## Bi2Rb3Sc (space group Ibam, No. 72)
r2SCAN+rVV10 results
energy above the convex hull: 0.0 meV atom⁻¹
atomization energy per atom: 2.61 eV/atom
theoretical density: 4.46 g/cm3
SOC-corrected formation energy: -0.628 eV/atom

## O2Po (space group Fm-3m, No. 225), oxygen self-interstitial (O_i)
DD-RSH-CAM results
(4+/2+) transition level above the valence band: 0.90 eV
(4+/2+) transition level below the conduction band: 1.93 eV
(2+/+) double donor level above the valence band: 0.95 eV
(2+/+) double donor level below the conduction band: 1.88 eV
(+/0) donor level above the valence band: 0.95 eV
(+/0) donor level below the conduction band: 1.87 eV